Simulation summary

Q: What does r2SCAN give for Ta$_2$WVC$_2$ (Pm)?
A: The density of states N(E) averaged over approximately E$_F$ ± 0.2 eV is 0.412 states/eV per atom, the orientationally averaged unscreened plasma frequency is 4.361 eV and the directionally averaged resistivity–mean free path product is 13.18 10⁻¹⁶ Ω m².

Q: What does PBEsol give for V$_6$Nb (R$\bar{3}$) (at the lattice parameters of Ta$_6$Nb)?
A: The density of states N(E) averaged over approximately E$_F$ ± 0.2 eV is 1.972 states/eV per atom.

Task: estimate the r2SCAN+rVV10 result for MoGa (Cmcm).
Answer: density of states N(E) averaged over approximately E$_F$ ± 0.2 eV 0.769 states/eV per atom and average electron speed at the Fermi level 3.739 10⁵ m/s

Q: What does r2SCAN give for MgLa2Zn3Al4 (P-4m2)?
A: The density of states N(E) averaged over approximately E$_F$ ± 0.2 eV is 0.294 states/eV per atom.

Task: estimate the HSE06 result for A15 V3Au (Pm-3n) (-1% uniaxial strain along [110]).
Answer: density of states N(E) averaged over approximately E$_F$ ± 0.2 eV 0.594 states/eV per atom

Task: estimate the WC result for Ti$_6$RhCu (I4/mmm).
Answer: density of states N(E) averaged over approximately E$_F$ ± 0.2 eV 0.992 states/eV per atom

Task: estimate the HSE06 result for the (10-10) surface of BaLa2Se3 (P-3m1) (11.3 Å film).
Answer: density of states N(E) averaged over approximately E$_F$ ± 0.2 eV 0.413 states/eV per atom

Q: What does LDA give for Mg$_6$Pd$_2$AlGa (Pmm2) (+1% uniaxial strain parallel to [010])?
A: The density of states N(E) averaged over approximately E$_F$ ± 0.2 eV is 0.359 states/eV per atom.

Q: What does HSE06 give for W3Rh2Pt (P3m1)?
A: The density of states N(E) averaged over approximately E$_F$ ± 0.2 eV is 0.711 states/eV per atom.